Computed values

We ran r2SCAN on LuHgIn₂ (P4/mmm) and found that its volume of the unit cell is 92.28 Å³, its number of atoms in the cell is 4 and its volume per atom is 23.07 Å³.

We ran r2SCAN on NdTeCl (P4/nmm) and found that its volume of the unit cell is 164.4 Å³, its number of formula units Z is 2 and its volume per atom is 27.40 Å³.

When LaMnPS (P4/nmm) is calculated with MACE-MPA-0 (machine-learned potential) (remark: doubtful: it relaxed to a cell whose proportions differ from the given one's by over 8%), the volume of the unit cell (8 atoms) is 147.8 Å³.

When BaCa₂Al (P4mm) is calculated with r2SCAN, the volume of the unit cell (4 atoms) is 156.3 Å³ and the volume per atom is 39.07 Å³.

When Al2S3 (Cc) is calculated with r2SCAN, the volume of the unit cell is 425.8 Å³ and the number of atoms in the cell is 20.

We ran PBEsol on TaRhCu2Ni2 (Imm2) and found that its volume of the unit cell is 145.3 Å³ and its number of atoms in the cell is 12.

We ran EAM (force field) on Fe₂CoNi (P-6m2) and found that its volume of the unit cell is 45.10 Å³ and its number of formula units Z is 1.

We ran r2SCAN on Sr₂MgHfS₅ (Cmc2₁) and found that its volume of the unit cell (36 atoms) is 850.7 Å³.

When Ni7AgAu4In4 (P-43m) is calculated with r2SCAN, the volume of the unit cell is 238.1 Å³ and the number of atoms in the cell is 16.

When Cs₄K₃Fe₂F₁₁ (I4/mmm) is calculated with r²SCAN+U, the volume of the unit cell (Z = 2) is 797.2 Å³.

When Li₂₄CuZn₇P₄ (P3m1) is calculated with r2SCAN, the volume of the unit cell is 500.8 Å³ and the number of atoms in the cell is 36.

When Na2Te (Fm-3m) is calculated with LDA, the volume of the unit cell (12 atoms) is 361.8 Å³ and the volume per atom is 30.15 Å³.

We ran LDA on BiSb (R3m) and found that its volume of the unit cell (hexagonal axes, 6 atoms) is 191.8 Å³ and its volume per atom is 31.97 Å³.

We ran r²SCAN+rVV10 on CdIBr (P3m1) and found that its volume of the unit cell (Z = 1) is 96.87 Å³.

When Mg2AgO6Br (R3) is calculated with r2SCAN, the volume of the unit cell (hexagonal axes) is 338.7 Å³ and the number of formula units Z is 3.

When KLaZr₂O₆ (P4/mmm) is calculated with PBEsol, the volume of the unit cell (10 atoms) is 139.2 Å³.

We ran HSE06 on Zn3Al14O24 (I-4m2) and found that its volume of the unit cell (82 atoms) is 768.3 Å³.

We ran r2SCAN on Mn₂Co (I4/mmm) and found that its volume of the unit cell (6 atoms) is 75.30 Å³.

When Fe₂ReIn (Cmcm) is calculated with r2SCAN, the volume of the unit cell is 767.5 Å³ and the number of atoms in the cell is 48.

We ran PBEsol on TlNi3O6 (C2/m) and found that its volume of the unit cell (20 atoms) is 260.8 Å³.

When Pb4SSeTe2 (P4mm) is calculated with r2SCAN, the volume of the unit cell (8 atoms) is 253.6 Å³ and the volume per atom is 31.70 Å³.

We ran PET-OMat-S (machine-learned potential) on YCo₃B₂ (P6/mmm) and found that its volume of the unit cell (6 atoms) is 65.23 Å³.

When SnO2 (P6322) is calculated with r²SCAN+D3(BJ), the volume of the unit cell (12 atoms) is 284.6 Å³.

We ran r²SCAN+rVV10 on Bi₃S₅ (P1) and found that its volume of the unit cell (80 atoms) is 2005 Å³.

We ran rev-vdW-DF2 on Cs₂KAlCl₆ (Fm-3m) and found that its volume of the unit cell (40 atoms) is 1195 Å³.

When RbHS (P2₁/m) is calculated with optB88-vdW, the volume of the unit cell (6 atoms) is 153.8 Å³.

We ran r²SCAN+U+rVV10 on Co₂HfSnO₆ (R3) and found that its volume of the unit cell (hexagonal axes, 30 atoms) is 342.0 Å³.

We ran r2SCAN on Sc2Zr3Ni2 (C2/m) and found that its volume of the unit cell is 276.6 Å³ and its number of formula units Z is 2.

When akimotoite (MgSiO₃) (R-3) is calculated with r²SCAN+U, the volume of the unit cell (hexagonal axes, Z = 6) is 262.8 Å³ and the volume per atom is 8.760 Å³.

We ran r2SCAN on PbGaSiH (P3m1) (remark: doubtful: it relaxed to a cell whose proportions differ from the given one's by over 8%) and found that its volume of the unit cell (4 atoms) is 76.25 Å³ and its volume per atom is 19.06 Å³.

We ran PBEsol on ZrRh4Ga3 (R-3m) and found that its volume of the unit cell (hexagonal axes, 24 atoms) is 344.6 Å³ and its volume per atom is 14.36 Å³.

When LaLuTa₂O₈ (C2) is calculated with PBE, the volume of the unit cell (24 atoms) is 312.3 Å³.